Formula  Space group  Functional  Result
CuGa2AsSe2  I-4m2  r²SCAN+rVV10  unit cell volume 262.4 Å³; number of atoms in the cell 12
GeTiO4  P63mc  DFT-PBEsol  unit cell volume (12 atoms) 271.5 Å³
ordered Hf0.25Ti0.75O2  Amm2  DFT (r2SCAN)  unit cell volume (24 atoms) 265.8 Å³
Ru3W  P63/mmc  MACE-MPA-0 (machine-learned potential)  unit cell volume (Z = 2) 115.9 Å³
TbIG (TbIG)  -  r²SCAN+D4  unit cell volume (160 atoms) 1882 Å³; volume per atom 11.76 Å³
Bi2BaO6  P-31m  r²SCANh  unit cell volume 155.7 Å³; number of atoms in the cell 9; volume per atom 17.30 Å³
Mg5STe2Se2  Cm  DFT (r2SCAN)  unit cell volume 562.6 Å³; number of formula units Z 2; volume per atom 28.13 Å³
strontium dihydroxide  Pnma  r²SCAN+D4  unit cell volume 230.0 Å³; number of formula units Z 4
Mg3Cs4Br4Cl6  Cmce  DFT (r2SCAN)  unit cell volume 2226 Å³; number of formula units Z 4
Sn5S3Se2  R-3m  hybrid DFT (HSE06)  unit cell volume (hexagonal axes) 766.4 Å³; number of formula units Z 3
La3Sn  Pm-3m  DFT-PBE  unit cell volume 128.5 Å³; number of formula units Z 1
ordered Cd0.25Hg0.25Zn0.5Se0.75Te0.25  P1  DFT-PBEsol  unit cell volume (8 atoms) 212.2 Å³
InZnHfSc  P4mm  DFT (r2SCAN)  unit cell volume 79.41 Å³; number of atoms in the cell 4; volume per atom 19.85 Å³
Ga4AlPSb4  R3m  DFT (r2SCAN)  unit cell volume (hexagonal axes) 816.7 Å³; number of formula units Z 3; volume per atom 27.22 Å³
AlIn5N4P2  Cm  MACE-MPA-0+D3(BJ) (machine-learned potential)  unit cell volume 413.1 Å³; number of formula units Z 2
CrTlRbF6  Imma  PBE+U  unit cell volume 635.0 Å³; number of formula units Z 4; volume per atom 17.64 Å³
Ga2O5Se  C2/m  r²SCAN+rVV10  unit cell volume 775.0 Å³; number of formula units Z 8; volume per atom 12.11 Å³
TiKO3  P4mm  DFT-PBEsol  unit cell volume 73.32 Å³; number of atoms in the cell 5
As5AlN3P3  P3m1  TM  unit cell volume (12 atoms) 234.9 Å³
NiRb2As2  Cmcm  DFT (r2SCAN)  unit cell volume (Z = 4) 581.6 Å³
rutile tin(IV) oxide  -  PET-OMat-S (machine-learned potential)  unit cell volume (6 atoms) 75.76 Å³; volume per atom 12.63 Å³
La2H5  I41/amd  DFT (r2SCAN)  unit cell volume 354.2 Å³; number of formula units Z 4
NaSmP2S6  P21/c  PBE0  unit cell volume (40 atoms) 902.0 Å³
gallium monophosphide  Cmc21  PET-OMAD-S (machine-learned potential)  unit cell volume 160.9 Å³; number of formula units Z 4; volume per atom 20.11 Å³